Simulation summary

compound & symmetry & theory & result \\
\hline
tetragonal Co$_2$ZrMg & P4/mmm & r²SCAN & volume of the unit cell 61.96 Å³; number of atoms in the cell 4 \\
orthorhombic MnBe$_2$O$_3$ & Pca2$_1$ & r2SCAN+U+rVV10 & volume of the unit cell 207.4 Å³; number of atoms in the cell 24 \\
tetragonal LiNaSe & P4/nmm & PET-MAD-S 1.6+D3(BJ) (machine-learned potential) & volume of the unit cell 126.1 Å³; number of atoms in the cell 6 \\
trigonal Sr$_2$BaS$_3$ & P$\bar{3}$m1 & PET-OMat-S (machine-learned potential) & volume of the unit cell (6 atoms) 178.4 Å³ \\
hexagonal Sc$_4$SiB$_4$S & P$\bar{6}$m2 & r²SCAN & volume of the unit cell (Z = 1) 132.2 Å³ \\
tetragonal Ru$_6$Nb$_3$TaCa$_2$ & I4mm & HSE12s & volume of the unit cell 409.1 Å³; number of formula units Z 2; volume per atom 17.05 Å³ \\
monoclinic C$_4$H$_7$I$_2$NTe$_2$ & Cc & HSE & volume of the unit cell 1217 Å³; number of formula units Z 4 \\
hexagonal InAuLa & P$\bar{6}$2m & r²SCAN & volume of the unit cell 229.0 Å³; number of formula units Z 3; volume per atom 25.45 Å³ \\
tetragonal ZrHf$_2$SiS$_8$ & P$\bar{4}$2m & GAM & volume of the unit cell 236.8 Å³; number of atoms in the cell 12 \\
Ba2IrH5 & I4mm & r2SCAN+rVV10 & volume of the unit cell 257.3 Å³; number of formula units Z 2 \\
BaHfPb2O6 & F-43m & AM05 & volume of the unit cell (40 atoms) 593.1 Å³ \\
Li3TaSe4 & P-43m & r2SCAN+rVV10 & volume of the unit cell (8 atoms) 236.4 Å³ \\
orthorhombic Al$_2$Au$_3$Sr & Pnma & r²SCAN & volume of the unit cell 502.8 Å³; number of formula units Z 4 \\
hexagonal AlLuSc$_2$O$_6$ & P$\bar{6}$m2 & MACE-MPA-0+D3(BJ) (machine-learned potential) & volume of the unit cell 119.3 Å³; number of atoms in the cell 10 \\
Cd4SeSTe2 & Aem2 & optPBE-vdW & volume of the unit cell 1029 Å³; number of formula units Z 4; volume per atom 32.16 Å³ \\
trigonal W$_2$MoTa$_3$C$_3$ & P3m1 & r²SCAN & volume of the unit cell (9 atoms) 117.9 Å³; volume per atom 13.10 Å³ \\
epsilon-SnAg$_3$ & - & PET-OMat-S (machine-learned potential) & volume of the unit cell (Z = 2) 155.7 Å³; volume per atom 19.47 Å³ \\
trigonal CdSnS$_2$ & P3m1 & GGA-PBEsol & volume of the unit cell (Z = 1) 99.50 Å³; volume per atom 24.87 Å³ \\
tetragonal RbCsGeBr$_4$ & I4mm & MACE-MPA-0+D3(BJ) (machine-learned potential) & volume of the unit cell 533.4 Å³; number of formula units Z 2; volume per atom 38.10 Å³ \\
trigonal AlGaScN$_3$ & P3m1 & GGA-PBEsol & volume of the unit cell 57.83 Å³; number of atoms in the cell 6; volume per atom 9.639 Å³ \\
tetragonal VZrSi$_2$ & P4/mmm & r²SCAN & volume of the unit cell (Z = 1) 68.88 Å³ \\
monoclinic CuNiLa$_3$ & C2/m & r²SCAN & volume of the unit cell 541.8 Å³; number of formula units Z 4 \\
hexagonal MoMg$_2$N$_2$F & P$\bar{6}$m2 & DFT-LDA & volume of the unit cell (6 atoms) 67.25 Å³; volume per atom 11.21 Å³ \\
RuPdGe2 & P21 & DFT-LDA & volume of the unit cell 114.0 Å³; number of atoms in the cell 8 \\